DFT results

r2SCAN+rVV10 predicts that rhombohedral KDyS2 (space group R-3m, #166) has a quadrupole coupling size (S) of 0.081 MHz and a highest NQR line (S) of 0.041 MHz.
DFT (r2SCAN) gives tetragonal SrRuZnP (space group P4/nmm, #129) a quadrupole coupling size (Ru) of 72.1 MHz, a highest NQR line (Ru) of 21.6 MHz, a field gradient Vzz (Zn) of 1.03 ×10²¹ V/m², a field gradient's asymmetry (Zn) of 0.00, a quadrupole coupling size (Zn) of 3.05 MHz and a highest NQR line (Zn) of 0.914 MHz.
DFT (r2SCAN) predicts that SrIrCuAl5 (space group Imm2) has a quadrupole coupling size (Cu) of 5.72 MHz and a highest NQR line (Cu) of 2.96 MHz.
DFT (r2SCAN) predicts that orthorhombic ScIn2NpO8 (space group Cmmm, #65) has a quadrupole coupling size (In) of 219 MHz and a highest NQR line (In) of 35.6 MHz.
DFT (r2SCAN) predicts that trigonal KLiSnF6 (space group P-31c, #163) has a quadrupole coupling size (Li) of 0.036 MHz, a highest NQR line (Li) of 0.018 MHz, a field gradient Vzz (Sn) of 2.12 ×10²¹ V/m², a field gradient's asymmetry (Sn) of 0.00, a field gradient Vzz (F) of 10.4 ×10²¹ V/m² and a field gradient's asymmetry (F) of 0.15.
DFT (r2SCAN) predicts that hexagonal MgPd6Sb2 (space group P-62m, #189) has a quadrupole coupling size (Sb) of 232 MHz and a highest NQR line (Sb) of 69.6 MHz.
DFT (r2SCAN) predicts that monoclinic Na2CaHfSe4 (space group P2/m, #10) has a quadrupole coupling size (Hf) of 1276 MHz and a highest NQR line (Hf) of 273 MHz.
DFT (r2SCAN) gives Ti2RuIn (space group P4/mmm) a quadrupole coupling size (Ru) of 72.8 MHz, a highest NQR line (Ru) of 21.9 MHz, a field gradient Vzz (In) of -4.54 ×10²¹ V/m², a field gradient's asymmetry (In) of 0.00, a quadrupole coupling size (In) of 84.8 MHz and a highest NQR line (In) of 14.1 MHz.
DFT (r2SCAN) predicts that monoclinic LiSr2Co2N3 (space group C2/c, #15) has a quadrupole coupling size (Sr) of 38.5 MHz, a highest NQR line (Sr) of 6.20 MHz, a field gradient Vzz (Co) of -5.61 ×10²¹ V/m², a field gradient's asymmetry (Co) of 0.91, a quadrupole coupling size (Co) of 57.0 MHz and a highest NQR line (Co) of 11.1 MHz.
r2SCAN+rVV10 gives tetragonal LaIrIn2Bi (space group P4/mmm, #123) a quadrupole coupling size (In) of 788 MHz, a highest NQR line (In) of 131 MHz, a field gradient Vzz (Bi) of 30.4 ×10²¹ V/m², a field gradient's asymmetry (Bi) of 0.00, a quadrupole coupling size (Bi) of 311 MHz and a highest NQR line (Bi) of 51.8 MHz.
DFT (r2SCAN) gives Ba3Sc2TaO9 (space group P-3m1) a quadrupole coupling size (Ta) of 32.4 MHz and a highest NQR line (Ta) of 6.95 MHz.
r2SCAN+rVV10 gives monoclinic KNa2BiI6 (space group C2, #5) a quadrupole coupling size (Bi) of 62.3 MHz and a highest NQR line (Bi) of 10.4 MHz.